{"formula": "ordered Mg₀.₅Hg₀.₅S", "sg": "C2/m", "xc": "HSE06", "computed band gap Eg [eV]": 2.6}
{"formula": "Sn₃Mg₁₀B₇", "sg": "P-3", "xc": "r2SCAN", "calculated density [g/cc]": 3.06, "cohesive energy Ec [eV per atom]": 3.49, "D(EF) [per eV per atom]": 0.18}
{"formula": "BiAgF₄", "sg": "I4₁/amd", "case": "+0.8% biaxial strain in the (001) plane", "xc": "r2SCAN", "volume per atom [A^3/atom]": 15}
{"formula": "CaNb2O6", "sg": "Pbam", "case": "holes", "xc": "r2SCAN+SOC", "Seebeck coefficient at 300 K and a carrier concentration of 1e+18 cm⁻³ [μV K⁻¹]": 663, "Seebeck coefficient at 300 K and a carrier concentration of 1e+19 cm⁻³ [μV K⁻¹]": 465, "Seebeck coefficient at 300 K and a carrier concentration of 1e+20 cm⁻³ [μV K⁻¹]": 270, "Seebeck coefficient at 300 K and a carrier concentration of 1e+21 cm⁻³ [μV K⁻¹]": 98}
{"formula": "Na2Pb3S4", "sg": "C2/m", "xc": "r2SCAN+rVV10", "Bader partial charge averaged over Na sites [e]": 0.84, "Bader partial charge averaged over Pb sites [e]": 1.01, "Bader partial charge averaged over S sites [e]": -1.18}
{"formula": "InBF₄", "sg": "Pnma", "case": "mobile holes (h⁺)", "xc": "r2SCAN+SOC", "remark": "The holes are so heavy that they may hop rather than move in bands, which the calculation assumes", "Seebeck coefficient at 900 K and a carrier concentration of 1e+18 cm⁻³ [μV K⁻¹]": 896, "Seebeck coefficient at 900 K and a carrier concentration of 1e+19 cm⁻³ [μV K⁻¹]": 697, "Seebeck coefficient at 900 K and a carrier concentration of 1e+20 cm⁻³ [μV K⁻¹]": 499, "Seebeck coefficient at 900 K and a carrier concentration of 1e+21 cm⁻³ [μV K⁻¹]": 299}
{"formula": "ordered Hf₁.₅Zr₀.₅BiAs", "sg": "P3m1", "xc": "r2SCAN", "volume per atom [A^3/atom]": 23}
{"formula": "Sn₂Y₂La₂O(103) surface", "sg": "I4/mmm", "case": "a half layer of Y termination above La", "xc": "r2SCAN", "perpendicular relaxation of the outermost yttrium atoms away from the slab's central plane [Å]": -0.15}
{"formula": "pyrite-type PbO₂", "case": "at 300 K", "xc": "r2SCAN", "phonon frequency below which 50% of the heat is carried [cm⁻¹]": 71, "phonon frequency below which 90% of the heat is carried [cm⁻¹]": 182}
{"formula": "Ni₂YSi₂", "sg": "I4/mmm", "xc": "r2SCAN", "phonon energy at which the cumulative resistivity at 77 K reaches 50% of its total [meV]": 17}
{"formula": "C₃₀H₂₄O₄P₂", "sg": "P-1", "xc": "r2SCAN+rVV10 shifted to the HSE06 gap", "n (λ = 589 nm, E at 30° to c)": 1.78, "n (λ = 589 nm, E at 9° to a)": 1.81, "RI at 589 nm (vibration direction 30° from b)": 1.88}
{"formula": "C₅H₈O₅", "sg": "C2", "xc": "r2SCAN+rVV10", "elastic stiffness C44 [GPa]": 2.8, "elastic stiffness C55 [GPa]": 14.5, "elastic stiffness C66 [GPa]": 6.3, "elastic stiffness C15 [GPa]": -0.2, "elastic stiffness C25 [GPa]": -0.3, "elastic stiffness C35 [GPa]": 11.0}
{"formula": "TiZr₂O₆", "sg": "P4₂/mnm", "xc": "r2SCAN", "vibrational free energy at 50 K [meV/atom]": 66, "vibrational free energy at 100 K [meV/atom]": 65, "vibrational free energy at 200 K [meV/atom]": 57, "vibrational free energy at 298 K [meV/atom]": 41, "vibrational free energy at 600 K [meV/atom]": -43, "vibrational free energy at 1000 K [meV/atom]": -211}
{"formula": "Co₃CeB₂(10-10) surface", "sg": "P6/mmm", "case": "B termination above 2 Co", "xc": "r2SCAN", "work function [eV]": 5.2}
{"formula": "cubic C(100) with a B2 HoRh(100) overlayer", "xc": "r2SCAN+rVV10", "shortest interfacial contact distance [Å]": 2.27}
{"formula": "BaCa2YPd", "sg": "P4/mmm", "xc": "r2SCAN", "Y–Pd nearest-neighbor distance [Å]": 2.74, "Ca–Pd nearest-neighbor distance [Å]": 2.93, "Ba–Ca nearest-neighbor distance [Å]": 4.01}
{"formula": "InYSr₂S₅", "sg": "Cmc2₁", "xc": "r2SCAN", "distance to the convex hull [meV/atom]": 14, "cohesive energy Ec [eV per atom]": 4.76, "calculated density [g/cc]": 4.07}
{"formula": "ordered PbHf₀.₆Ti₀.₄O₃", "sg": "Cm", "xc": "r2SCAN", "calculated density [g/cc]": 9.25, "cohesive energy Ec [eV per atom]": 6.07}
{"formula": "Cu4MnSe4", "sg": "I-42m", "xc": "r2SCAN", "magnetization [T]": 0.21, "spin polarization P at the Fermi energy [%]": 52}
{"formula": "GaRhNi₂Sc₄", "sg": "R-3m", "xc": "r2SCAN", "ρ × λ (worst axis) [×10⁻¹⁶ Ω m²]": 25.4}
{"formula": "InZnON", "sg": "Pca2₁", "case": "at 600 K", "xc": "r2SCAN", "phonon frequency below which 50% of the heat is carried [cm⁻¹]": 59, "phonon frequency below which 90% of the heat is carried [cm⁻¹]": 156}
{"formula": "CuInSeS", "sg": "Cc", "case": "Se vacancy, in the growth that favours it most", "xc": "r2SCAN with HSE06 band edges", "defect formation energy ΔHD,q (q = 0, EF = EV) [eV]": 1.26, "defect formation energy ΔHD,q (q = -1, EF = EV) [eV]": 2.78}
{"formula": "ordered LaIr₂Sb₀.₅As₁.₅", "sg": "P-4m2", "xc": "r2SCAN", "volume-normalized absorption cross section of a small nanosphere in water (400–700 nm) [μm²/μm³]": 14, "volume-normalized absorption cross section of a small nanosphere in water (700–1350 nm) [μm²/μm³]": 5.8}
{"formula": "Pt₈V₂Nb", "sg": "C2/m", "xc": "r2SCAN", "magnetic moment [Bohr magnetons per atom]": 0.0}
{"formula": "BiTl₂SbSe₄", "sg": "Imma", "xc": "r2SCAN+rVV10", "DOS at the Fermi level (SOC included) [per eV per atom]": 0.019}
{"formula": "orthorhombic BaTiO₃(010) covered by orthorhombic LaScO₃(100)", "xc": "r2SCAN+rVV10 with HSE06 band edges", "valence-band offset (LaScO₃ minus BaTiO₃) [eV]": -0.0671, "conduction-band offset (LaScO₃ minus BaTiO₃) [eV]": 2.26}
{"formula": "ScAu8Zn2", "sg": "C2/m", "xc": "r2SCAN", "Vzz(Sc) [×10²¹ V/m²]": -1.05, "ηQ(Sc)": 0.19, "magnitude of e²qQ/h at the Sc site [MHz]": 5.60, "frequency of the uppermost Sc NQR line [MHz]": 1.20, "Vzz(Zn) [×10²¹ V/m²]": 1.99, "ηQ(Zn)": 0.27}
{"formula": "IrSr₂O₄(211) surface", "sg": "I4/mmm", "xc": "r2SCAN", "surface energy per unit area [J/m2]": 1.0}
{"formula": "BaSm2CoO5", "sg": "Immm", "xc": "HSE06", "remark": "4f moments left out", "highest Co on-site moment magnitude within atom-centered spheres [μB]": 2.48}
{"formula": "orthorhombic MgSiN2", "sg": "Pna21", "case": "at 600 K", "xc": "r2SCAN", "lattice contribution to the thermal conductivity [W/mK]": 24, "isotopically pure lattice thermal conductivity [W/mK]": 25, "phonon thermal conductivity κph in grains of size 100 nm [W/mK]": 14, "thermal diffusivity of the lattice [mm²/s]": 7.2, "isochoric volumetric heat capacity [MJ/(m³ K)]": 3.36, "heat-capacity-weighted relative anharmonic linewidth (% of phonon frequency)": 0.96}
{"formula": "AlGaMgS₄", "sg": "Imma", "xc": "r2SCAN", "band-gap shift per unit pressure [meV/GPa]": 39.3, "computed band gap volume deformation potential [eV]": -3.45, "computed volume deformation potential of the minimum direct band gap [eV]": -3.41, "inverse volume compressibility [GPa]": 87.8}
{"formula": "ordered Hf₀.₅Ti₀.₅Rh₂Zn", "sg": "P4/mmm", "xc": "r2SCAN", "interband ε2 averaged over 800–2500 nm": 45}